First-principles data

Q: What does r²SCAN+rVV10 give for Rh3SBr7 [P3m1]?
A: The E_exf per unit area is 16.9 meV/Å^2, the E_exf is 69 meV per atom, the electrostatic potential step across the monolayer is 0.20 eV and the layer height h from lowest to highest nucleus is 2.87 Å.

Q: What does r²SCAN give for hexagonal NaTi2Se3 [P63/mmc]?
A: The crystallographic density D_x is 4.75 g cm⁻³, the decomposition energy (negative if stable) is 17 meV per atom, the energy of cohesion is 4.35 eV per atom and the N(E_F) is 0.16 per eV per atom.

Task: estimate the r²SCAN result for trigonal CaZn2P2 [P-3m1].
Answer: crystallographic density D_x 4.07 g cm⁻³, decomposition energy (negative if stable) -105 meV per atom and energy of cohesion 3.21 eV per atom

Task: estimate the r²SCAN+rVV10 result for HgCdTe2(100) (P-4m2) [zincblende (110)]/CdSe(10-10) (P63mc).
Answer: separation work 0.259 J m⁻², shortest nearest-neighbor distance across the interface 2.77 Å and dipole-induced potential shift at the interface -0.397 eV

Q: What does r²SCAN give for beta-NiAl?
A: The phonon free energy at 50 K is 44 meV per atom, the phonon free energy at 100 K is 42 meV per atom, the phonon free energy at 200 K is 30 meV per atom, the phonon free energy at 298 K is 9 meV per atom, the phonon free energy at 600 K is -98 meV per atom and the phonon free energy at 1000 K is -298 meV per atom.

Q: What does r²SCAN+rVV10 give for orthorhombic C17H14O3 [Cmc21]?
A: The distance between the nearest carbon and hydrogen atoms is 1.08 Å, the distance between the nearest carbon and oxygen atoms is 1.22 Å and the d_NN(C–C) is 1.38 Å.

Q: What does r²SCAN+rVV10 give for triclinic BaAg2SiTeS3 [P1]?
A: The hole mass along an axis tilted 19° from [111] is 0.31 m_e, the m_h at 12° to [100] is 0.42 m_e and the hole mass along an axis tilted 9° from [01−1] is 0.91 m_e.

Q: What does r²SCAN give for cubic SrCaPtAu [F-43m]?
A: The plasma frequency ω_p is 5.48 eV, the Fermi velocity v_F (rms) is 7.25 ×10⁵ m/s and the interconnect figure of merit ρλ is 13.2 ×10⁻¹⁶ Ω m².

Task: estimate the BEEF-vdW result for orthorhombic Zn2PN3 [Cmc21].
Answer: E_f -0.32 eV per atom

Task: estimate the r²SCAN+U result for trigonal Tl3Mg2NiF9 [P-3m1].
Answer: volume 13.6 Å³/atom

Task: estimate the r²SCAN result for orthorhombic Y2Pd3Si5 [Ibam].
Answer: distance between the nearest palladium and silicon atoms 2.37 Å and distance between the nearest yttrium and silicon atoms 3.02 Å

Task: estimate the r²SCAN+rVV10 result for Cd3TeO5 [P21/c].
Answer: E_f -1.22 eV per atom

Task: estimate the r²SCAN result for hexagonal Nb2BAs [P63/mmc].
Answer: V_zz at the Nb nucleus -1.33 ×10²¹ V/m², Nb quadrupolar asymmetry parameter η_Q 0.00, Nb quadrupolar coupling magnitude 10.3 MHz, highest Nb NQR frequency 1.71 MHz, V_zz at the B nucleus 0.06 ×10²¹ V/m² and B quadrupolar asymmetry parameter η_Q 0.00

Q: What does r²SCAN give for hexagonal Ba3InRu2O9 [P63/mmc]?
A: The Weiss temperature is 479 K.

Q: What does r²SCAN give for orthorhombic InGa3O6 [Pbca]?
A: The E_f is -1.99 eV per atom.

Q: What does r²SCAN give for a neutral Zr-site vacancy in full-Heusler Co2ZrSn (Zr-rich limit) (remark: ends as Co on Zr's site beside a vacancy of Co)?
A: The formation energy before relaxation is 4.81 eV and the change in net magnetisation is 2.3 μ_B.

Q: What does HSE06 give for S on O's site next to S on O's site in wurtzite ZnO [P63mc]?
A: The complex binding energy ((S_O-S_O)^0 from S_O^0 + S_O^0, > 0 is attractive) is -0.07 eV.

Q: What does r²SCAN give for defect chalcopyrite CdGa2S4?
A: The phonon free energy at 50 K is 39 meV per atom, the phonon free energy at 100 K is 36 meV per atom, the phonon free energy at 200 K is 19 meV per atom, the phonon free energy at 298 K is -8 meV per atom, the phonon free energy at 600 K is -130 meV per atom and the phonon free energy at 1000 K is -352 meV per atom.

Q: What does r²SCAN+rVV10 give for triclinic AgAu2F8 [P-1]?
A: The elastic constant C44 is 10.1 GPa, the elastic constant C55 is 8.8 GPa, the elastic constant C66 is 7.0 GPa, the elastic constant C14 is -0.2 GPa, the elastic constant C15 is -1.3 GPa and the elastic constant C16 is -0.6 GPa.

Q: What does r²SCAN give for rhombohedral Li8CeSe6 [R-3]?
A: The hole eff. mass (ab plane) is 2.7 m_e and the c-axis hole mass m_h,c is 2.3 m_e.

Q: What does r²SCAN+rVV10 give for C10H19Cl2N5O2 [P21]?
A: The E_above_hull is 134 meV per atom, the energy of cohesion is 4.40 eV per atom and the crystallographic density D_x is 1.43 g cm⁻³.

Task: estimate the HSE06 result for Th3ON2Te2 [P-4m2].
Answer: theoretical bandgap energy 1.11 eV

Q: What does r²SCAN give for the (10-10) face of rhombohedral Sr2Ag12Al5 [R-3m]?
A: The γ_surf is 0.99 J m⁻².

Q: What does r²SCAN give for MoCo2Rh [Cmcm]?
A: The Mo-4d N(E_F) per eV per Mo atom is 0.44, the Co-3d N(E_F) per eV per Co atom is 0.50 and the Rh-4d N(E_F) per eV per Rh atom is 0.38.